First-principles data

Within r2SCAN+rVV10, Ba2 Cr1 Te3 (space group Pnma) is found to have an E above hull of 88 meV per atom, a cohesive energy of the solid of 4.07 eV atom⁻¹, an electronic density of states at the Fermi level N(E$_{F}$) of 0.45 per eV per atom, a γ$_{bare}$ of 6.36 mJ/(mol K²), a ρ of 5.45 g/cm³ and a SOC-corrected formation energy of -1.449 eV atom⁻¹.

Within r2SCAN, Fe1 Pt1 Zr4 (space group I422) is found to have an E above hull of 60 meV per atom, a cohesive energy of the solid of 5.93 eV atom⁻¹, an electronic density of states at the Fermi level N(E$_{F}$) of 0.99 per eV per atom, a γ$_{bare}$ of 14.04 mJ/(mol K²), a ρ of 8.59 g/cm³ and a SOC-corrected formation energy of -0.417 eV atom⁻¹.

NiPtCuZn (space group F-43m) was studied in r2SCAN, where its E above hull equals 61 meV per atom, its cohesive energy of the solid equals 4.19 eV atom⁻¹, its electronic density of states at the Fermi level N(E$_{F}$) equals 0.20 per eV per atom, its γ$_{bare}$ equals 1.88 mJ/(mol K²), its ρ equals 12.62 g/cm³ and its SOC-corrected formation energy equals -0.251 eV atom⁻¹.

Within r2SCAN, Pd6 Tl1 V1 (space group P4/mmm) is found to have an E above hull of 0.0 meV per atom, a cohesive energy of the solid of 4.20 eV atom⁻¹, an electronic density of states at the Fermi level N(E$_{F}$) of 0.56 per eV per atom, a γ$_{bare}$ of 10.48 mJ/(mol K²), a ρ of 11.94 g/cm³ and a SOC-corrected formation energy of -0.281 eV atom⁻¹.

NbMnPd14 (space group P4/mmm) was studied in r2SCAN, where its E above hull equals 29 meV per atom, its cohesive energy of the solid equals 4.43 eV atom⁻¹, its electronic density of states at the Fermi level N(E$_{F}$) equals 0.85 per eV per atom, its γ$_{bare}$ equals 31.8 mJ/(mol K²) and its ρ equals 11.32 g/cm³.

NiPdPt4 (space group P4/mmm) was studied in r2SCAN, where its E above hull equals 13 meV per atom, its cohesive energy of the solid equals 5.32 eV atom⁻¹, its electronic density of states at the Fermi level N(E$_{F}$) equals 1.08 per eV per atom, its γ$_{bare}$ equals 15.30 mJ/(mol K²), its ρ equals 18.02 g/cm³ and its SOC-corrected formation energy equals -0.066 eV atom⁻¹.

Al2 C2 Ta3 Ti1 (space group P3m1) was studied in r2SCAN, where its E above hull equals 9 meV per atom, its cohesive energy of the solid equals 7.04 eV atom⁻¹, its electronic density of states at the Fermi level N(E$_{F}$) equals 0.34 per eV per atom, its γ$_{bare}$ equals 6.32 mJ/(mol K²), its ρ equals 9.81 g/cm³ and its SOC-corrected formation energy equals -0.669 eV atom⁻¹.

Ag4 Cu3 F12 Rb1 (space group Im-3) was studied in r2SCAN, where its E above hull equals 44 meV per atom, its cohesive energy of the solid equals 3.39 eV atom⁻¹, its electronic density of states at the Fermi level N(E$_{F}$) equals 0.29 per eV per atom, its γ$_{bare}$ equals 13.8 mJ/(mol K²) and its ρ equals 5.32 g/cm³.